{"compound": "BiNi2TiO6", "space_group": "P1", "method": "r²SCAN+U+rVV10", "unit cell volume [Å³]": 232.6, "number of atoms in the cell": 20}
{"compound": "PbHg2SSe2", "space_group": "P3m1", "method": "PET-OMat-S (machine-learned potential)", "unit cell volume (Z = 1) [Å³]": 151.8}
{"compound": "CsRbHgTe", "space_group": "I-4m2", "method": "PET-OMat-S (machine-learned potential)", "unit cell volume [Å³]": 357.7, "number of formula units Z": 2}
{"compound": "TaW3N4", "space_group": "Amm2", "method": "BLYP", "unit cell volume (Z = 2) [Å³]": 174.6, "volume per atom [Å³]": 10.91}
{"compound": "SiH4", "space_group": "I-43m", "method": "r²SCAN+D3(BJ)", "remark": "doubtful: two programs disagree under rVV10", "unit cell volume [Å³]": 132.1, "number of formula units Z": 2, "volume per atom [Å³]": 13.21}
{"compound": "C8H16Cl2S2Se", "space_group": "C2/c", "method": "r²SCAN+rVV10", "unit cell volume [Å³]": 1182, "number of atoms in the cell": 116, "volume per atom [Å³]": 10.19}
{"compound": "Al3Ir2RuSc3", "space_group": "P-62m", "method": "DFT-PBEsol", "unit cell volume (Z = 1) [Å³]": 147.4, "volume per atom [Å³]": 16.37}
{"compound": "MnFeGe", "space_group": "P-3m1", "method": "DFT (r2SCAN)", "unit cell volume [Å³]": 78.72, "number of atoms in the cell": 6}
{"compound": "HgSe", "space_group": "Cmc2_1", "method": "MACE-MPA-0 (machine-learned potential)", "unit cell volume (Z = 4) [Å³]": 248.6}
{"compound": "AlGa3N4", "space_group": "Pmc2_1", "method": "DFT (LDA)", "unit cell volume [Å³]": 174.8, "number of formula units Z": 2, "volume per atom [Å³]": 10.93}
{"compound": "GaRhHf", "space_group": "P-62m", "method": "hybrid DFT (HSE06)", "unit cell volume (Z = 3) [Å³]": 148.2, "volume per atom [Å³]": 16.46}
{"compound": "V3HfSr4O12", "space_group": "Im-3m", "method": "r²SCAN+U", "unit cell volume (Z = 2) [Å³]": 481.2}
{"compound": "NaSbF6", "space_group": "Fm-3m", "method": "hybrid DFT (HSE06)", "unit cell volume [Å³]": 591.7, "number of atoms in the cell": 32, "volume per atom [Å³]": 18.49}
{"compound": "WTiCN", "space_group": "I4_1md", "method": "r²SCAN+SOC", "unit cell volume [Å³]": 160.3, "number of formula units Z": 4}
{"compound": "Cs6OCl4", "space_group": "R-3c", "method": "r²SCAN+rVV10", "unit cell volume (hexagonal axes, Z = 6) [Å³]": 2467}
{"compound": "Ba3SrS4", "space_group": "P4/mmm", "method": "DFT (r2SCAN)", "unit cell volume [Å³]": 254.8, "number of formula units Z": 1}
{"compound": "Sn2Si5C4Ge3", "space_group": "R3m", "method": "rev-vdW-DF2", "unit cell volume (hexagonal axes) [Å³]": 701.1, "number of formula units Z": 3}
{"compound": "SnPd5Li2", "space_group": "I4/mmm", "method": "DFT (r2SCAN)", "unit cell volume (Z = 2) [Å³]": 240.5}
{"compound": "BiSbOS2", "space_group": "Cmc21", "method": "DFT-PBEsol", "unit cell volume (Z = 4) [Å³]": 419.2}
{"compound": "CdAg3", "space_group": "Pm-3m", "method": "DFT (r2SCAN)", "unit cell volume (Z = 1) [Å³]": 71.83}
{"compound": "Ca2Rb3F7", "space_group": "P4_2/mnm", "method": "DFT (r2SCAN)", "unit cell volume [Å³]": 899.5, "number of atoms in the cell": 48}
{"compound": "Ag8Sc", "space_group": "I4/mmm", "method": "DFT-PBEsol", "unit cell volume (18 atoms) [Å³]": 307.5, "volume per atom [Å³]": 17.09}
{"compound": "YTiGe", "space_group": "P4/nmm", "method": "DFT-PBEsol", "unit cell volume [Å³]": 122.1, "number of formula units Z": 2}
{"compound": "GaZn3Pt4", "space_group": "I4/mmm", "method": "PET-OMat-S (machine-learned potential)", "unit cell volume [Å³]": 235.6, "number of formula units Z": 2}
{"compound": "HoTl2RbBr6", "space_group": "R3", "method": "r²SCAN+rVV10", "unit cell volume (hexagonal axes) [Å³]": 1125, "number of atoms in the cell": 30}
{"compound": "Ga5BP6", "space_group": "Cm", "method": "PET-MAD-S 1.6 (machine-learned potential)", "unit cell volume [Å³]": 445.0, "number of atoms in the cell": 24}
{"compound": "NbAsO5", "space_group": "Cc", "method": "DFT-PBE", "unit cell volume (28 atoms) [Å³]": 353.2}
{"compound": "In3S4", "space_group": "C2/m", "method": "DFT (r2SCAN)", "unit cell volume [Å³]": 324.1, "number of formula units Z": 2, "volume per atom [Å³]": 23.15}
{"compound": "C11b Ni2Ta", "method": "DFT (r2SCAN)", "unit cell volume (Z = 2) [Å³]": 77.40}
{"compound": "HgK6Cl8", "space_group": "Fm-3m", "method": "r²SCAN+rVV10", "unit cell volume [Å³]": 1888, "number of formula units Z": 4}
{"compound": "AlGa2As3", "space_group": "Imm2", "method": "PET-OMAD-S (machine-learned potential)", "unit cell volume [Å³]": 273.6, "number of formula units Z": 2, "volume per atom [Å³]": 22.80}
{"compound": "CoMn2O4", "space_group": "Imma", "method": "r²SCAN+U+rVV10", "unit cell volume [Å³]": 299.0, "number of atoms in the cell": 28, "volume per atom [Å³]": 10.68}